DFT results

Calculations on Fe$_{14}$O$_{15}$ [P$\bar{1}$, no. 2] with r2SCAN+U yield a B$_{0}$ of 170 GPa.
With DFT-r2SCAN, we obtain for Cu$_{2}$As [P4/nmm, no. 129] a wavenumber shift per unit pressure of the highest-lying mode of 3.8 cm-1/GPa, a mode gamma of the highest-energy phonon of 1.97, a minimum Grüneisen coefficient of vibrational modes with wavenumbers of at least 50 cm-1 of 1.7 and a B$_{0}$ of 119 GPa.